Simulation summary

We ran r2SCAN meta-GGA on Sc6SnSb2Se3 in C2/m and found that its mean atomic volume is 23 Å3/atom.
We ran r2SCAN meta-GGA on W2Fe3P in P63/mmc and found that its mean atomic volume is 12 Å3/atom.